crystal; space group; theory; theoretical absorption onset relative to the band gap [eV]; direct optical absorption onset E_onset at 10 μm⁻¹ [eV]; absorption coefficient at 589 nm from direct transitions [per μm]; theoretical maximum power conversion efficiency of a 0.5 μm thick solar cell from direct absorption [%]
monoclinic NaFeCl5; C2/c; r2SCAN+U+rVV10 shifted to the HSE06 gap; 0.06; 1.27; 14; 31.4
GaGeI; Cmcm; r2SCAN+rVV10 shifted to the HSE06 gap; 0.08; 1.70; 14; 26.3